- CaCl12Mn5 in C2/m: r2SCAN+U+rVV10 in-plane hole mass 3.2 m_0, valence-band density-of-states effective mass 6.4 m_0, effective density of states for holes at T = 300 K 4.1e+20 cm⁻³, ΔE to next VB (same spin) 0.00 eV, E_VBM − E_VBM(opposite spin) 0.02 eV